InBAs$_{2}$ (I-42d) by PBEsol, harmonic → ratio of the lowest phonon gap's upper edge to its lower by PBEsol (1 if there is no gap) 2.03, zero-point energy by PBEsol 48.3 meV per atom, vibrational entropy at 298 K by PBEsol 111.6 J/(mol K), harmonic heat capacity at 298 K by PBEsol 84.8 J/(mol K)
KBiOSe (P4/nmm) by PBEsol, harmonic → ratio of the lowest phonon gap's upper edge to its lower by PBEsol (1 if there is no gap) 2.31, zero-point energy by PBEsol 27.6 meV per atom, vibrational entropy at 298 K by PBEsol 160.8 J/(mol K), harmonic heat capacity at 298 K by PBEsol 93.6 J/(mol K)
chalcopyrite magnesium silicon arsenide (MgSiAs2) by PBEsol, harmonic → ratio of the lowest phonon gap's upper edge to its lower by PBEsol (1 if there is no gap) 1.14, zero-point energy by PBEsol 41.1 meV per atom, vibrational entropy at 298 K by PBEsol 118.4 J/(mol K), harmonic heat capacity at 298 K by PBEsol 88.8 J/(mol K)
TbZnAsO (P4/nmm) by PBEsol, harmonic → ratio of the lowest phonon gap's upper edge to its lower by PBEsol (1 if there is no gap) 1.37, zero-point energy by PBEsol 38.8 meV per atom, vibrational entropy at 298 K by PBEsol 126.8 J/(mol K), harmonic heat capacity at 298 K by PBEsol 89.6 J/(mol K)